DFT results

formula	space group	theory	result
GeBi2Te4	I-4m2	PW91	unit cell volume 480.4 Å³; number of formula units Z 2; volume per atom 34.31 Å³
Y4ScMg3 intermetallic	P4/mmm	r²SCAN	cell volume V 225.2 Å³; number of atoms in the cell 8; volume per atom 28.15 Å³
CdZrZn	P4/nmm	HSEsol	volume of the conventional unit cell 114.2 Å³; number of atoms in the cell 6
delta-MoN	P6_3mc	PET-OMat-S (machine-learned potential)	volume of the conventional unit cell 161.8 Å³; number of formula units Z 8